DFT-r2SCAN gives ZrGeO4 [Cmmm] ((001) biaxial strain, ε_∥ = +1.5%, ε_⊥ = 0) an E_strain of 6.701 meV atom⁻¹ and a half-trace of the in-plane stress tensor (compression negative) of 6.779 GPa.

rev-vdW-DF2 predicts that Mo2WS2Te4 [P3m1] (-1% strain applied along the [11-20] axis) has an E_strain of 1.117 meV atom⁻¹ and a stress along the uniaxial loading direction (positive for tension) of -1.456 GPa.

DFT-PBEsol gives BaAl2O4 [C2] (-3.6% uniaxial strain along [001], other dimensions held) (remark: doubtful) an E_strain of 10.47 meV atom⁻¹.

DFT-r2SCAN gives ordered Mg0.6Zn0.4Te [I-4m2] (+2.25% uniaxial deformation along [001], cell otherwise fixed) an E_strain of 2.878 meV atom⁻¹ and a stress along the uniaxial loading direction (positive for tension) of 1.282 GPa.